r2SCAN+rVV10 run on Ir2P (110) (Fm-3m) on top of NaInSe2 (10-14) (R-3m) (remark: this method failed a lab check: work of separation) finished: work of separation (WoS) = 1.29 J/m^2
r2SCAN+rVV10 run on Fm-3m Al(100) on Pnnm RuAs2(101) (remark: this method failed a lab check: work of separation) finished: work of separation (WoS) = 2.38 J/m^2
r2SCAN+rVV10 run on NiGe (001) (Pnma) on top of TaN (10-10) (P-6m2) finished: work of separation (WoS) = 1.87 J/m^2, shortest interatomic distance across the interface = 1.94 Å, contact potential across the interface = -0.88 eV
r2SCAN+rVV10 run on F-43m TiCoSb(110) on I-42d ZnSnP2(110) finished: work of separation (WoS) = 2.63 J/m^2, shortest interatomic distance across the interface = 2.17 Å, interfacial dipole = -0.30 eV
r2SCAN+rVV10 run on BeSiN2 (010) (Pna21) on top of ZrO2 (110) (Fm-3m) finished: work of separation (WoS) = 2.16 J/m^2, shortest interatomic distance across the interface = 1.59 Å, interfacial dipole = 2.48 eV
r2SCAN+rVV10 run on Al (100) (Fm-3m) on top of GeAsSe (001) (Pnna) (remark: this method failed a lab check: work of separation) finished: work of separation (WoS) = 0.43 J/m^2
r2SCAN+rVV10 run on YF3 (010) (Pnma) on top of PbBrF (001) (P4/nmm) finished: work of separation (WoS) = 0.287 J/m^2, shortest interatomic distance across the interface = 2.90 Å, interfacial dipole = -0.0986 eV
r2SCAN+rVV10 run on CuGaS2 (110) (I-42d) on top of HgCdTe2 (112) (P-4m2) [zincblende (110)] finished: work of separation (WoS) = 0.275 J/m^2, shortest interatomic distance across the interface = 2.47 Å, interfacial dipole = 0.477 eV
r2SCAN+rVV10 run on Ni3P (110) (I-4) on top of NiAl (110) (Pm-3m) finished: work of separation (WoS) = 2.87 J/m^2, shortest interatomic distance across the interface = 2.31 Å, contact potential across the interface = -0.01 eV
r2SCAN+rVV10 run on IrO2 (101) (P42/mnm) on top of ZrO2 (110) (P21/c) (remark: this method failed a lab check: work of separation) finished: work of separation (WoS) = 1.61 J/m^2
r2SCAN+rVV10 run on CaCN2 (11-20) (R-3m) on top of AlInAs2 (112) (P-4m2) [zincblende (110)] finished: work of separation (WoS) = 0.93 J/m^2, shortest interatomic distance across the interface = 1.95 Å, interfacial dipole = -1.91 eV
r2SCAN+rVV10 run on Dy2O3 (110) (Ia-3) on top of HfO2 (100) (P42/nmc) finished: work of separation (WoS) = 3.25 J/m^2, shortest interatomic distance across the interface = 2.08 Å, interfacial dipole = -1.21 eV
r2SCAN+rVV10 run on C2/m As2Te3(001) on R-3m Bi2Te2S(0001) finished: work of separation (WoS) = 0.29 J/m^2, shortest interatomic distance across the interface = 3.41 Å
r2SCAN+rVV10 run on Pm-3m NiAl(110) on P4mm BaTiO3(110) (remark: this method failed a lab check: work of separation) finished: work of separation (WoS) = 1.35 J/m^2
r2SCAN+rVV10 run on TaS2 (0001) (P63/mmc) on top of ZrB2 (10-11) (P6/mmm) finished: work of separation (WoS) = 1.82 J/m^2, shortest interatomic distance across the interface = 1.94 Å, contact potential across the interface = 2.04 eV
r2SCAN+rVV10 run on TaO2 (100) (P42/mnm) on top of AlGaN2 (100) (Pmc21) [wurtzite (11-20)] (remark: this method failed a lab check: work of separation) finished: work of separation (WoS) = 3.03 J/m^2
r2SCAN+rVV10 run on Pm-3m TiTc(100) on Fm-3m YPo(100) finished: work of separation (WoS) = 2.68 J/m^2, shortest interatomic distance across the interface = 2.86 Å, contact potential across the interface = 0.756 eV
r2SCAN+rVV10 run on Pmc21 AlInN2(100) [wurtzite (11-20)] on Fm-3m SrF2(110) finished: work of separation (WoS) = 1.06 J/m^2, shortest interatomic distance across the interface = 1.78 Å, interfacial dipole = 2.62 eV
r2SCAN+rVV10 run on BaBiO3 (111) (C2/m) on top of SiC (110) (F-43m) finished: work of separation (WoS) = 2.37 J/m^2, shortest interatomic distance across the interface = 1.63 Å, interfacial dipole = -0.99 eV
r2SCAN+rVV10 run on W(110) on ZrO2(110) (polar orthorhombic hafnia structure) (remark: this method failed a lab check: a work of adhesion's change between two substrates) finished: interfacial cleavage energy = 1.99 J/m^2, interfacial work of adhesion (bounded above by 2γ of the metal) = 1.99 J/m^2, equilibrium wetting angle θ_eq = 119 °
r2SCAN+rVV10 run on Co2MnSn (100) (Fm-3m) on top of Cu (100) (Fm-3m), lattice match 3 finished: work of separation (WoS) = 3.24 J/m^2, shortest interatomic distance across the interface = 2.32 Å, contact potential across the interface = -0.268 eV
r2SCAN+rVV10 run on MoO3 (100) (Pnma) on top of Si (110) (Fd-3m) finished: work of separation (WoS) = 1.81 J/m^2, shortest interatomic distance across the interface = 1.64 Å, interfacial dipole = 1.54 eV
r2SCAN+rVV10 run on Ta (110) (Im-3m) on top of Ga2Te5 (100) (I4/m) (remark: this method failed a lab check: work of separation) finished: work of separation (WoS) = 2.44 J/m^2
r2SCAN+rVV10 run on Sc (0001)/Ti2N (101) finished: interfacial cleavage energy = 3.22 J/m^2, interfacial work of adhesion (bounded above by 2γ of the metal) = 3.00 J/m^2, equilibrium wetting angle θ_eq = 0 °, interfacial separation = 1.69 Å